Simulation summary

r²SCAN+rVV10 run on Ag(100) [Fm-3m] on an InSe(0001) [P63/mmc] substrate finished: shortest interfacial contact distance = 2.79 Å, interface dipole (ID) = 0.00751 eV